When CuCsTe (P21/m) is calculated with DFT (LDA), the volume of the unit cell (Z = 2) is 231.3 Å³ and the volume per atom is 38.54 Å³.
When NbRbCsCl6 (P-31c) is calculated with r2SCAN+rVV10, the volume of the unit cell is 624.8 Å³, the number of atoms in the cell is 18 and the volume per atom is 34.71 Å³.
We ran HSE06+D3 on GaCd2CuTe4 (I-42m) and found that its volume of the unit cell (Z = 2) is 475.5 Å³ and its volume per atom is 29.72 Å³.
We ran DFT-r2SCAN on PtMgGd2O6 (P21/c) and found that its volume of the unit cell is 235.2 Å³ and its number of formula units Z is 2.
We ran DFT-PBEsol on CaPd5Se (P4/mmm) and found that its volume of the unit cell is 116.1 Å³, its number of formula units Z is 1 and its volume per atom is 16.59 Å³.
We ran r2SCAN+rVV10 on Fr5I3BrCl (R3m) and found that its volume of the unit cell (hexagonal axes, 30 atoms) is 1354 Å³.
We ran DFT-r2SCAN on RuWB (Pmma) and found that its volume of the unit cell is 207.9 Å³, its number of formula units Z is 6 and its volume per atom is 11.55 Å³.
We ran r2SCAN+U on Cu2TlCsO2 (Pmmn) and found that its volume of the unit cell (24 atoms) is 539.8 Å³.
We ran DFT-r2SCAN on ZnMgSe2 (P3m1) and found that its volume of the unit cell is 97.95 Å³, its number of atoms in the cell is 4 and its volume per atom is 24.49 Å³.
We ran GFN1-xTB (tight binding) on Ga5PAs4 (R3m) and found that its volume of the unit cell (hexagonal axes, 30 atoms) is 710.6 Å³.
We ran DFT-r2SCAN on PdNiCo2Zr8 (P422) and found that its volume of the unit cell is 224.4 Å³ and its number of formula units Z is 1.
When Cd3Se2Te (C222) is calculated with DFT-r2SCAN, the volume of the unit cell (Z = 4) is 741.1 Å³.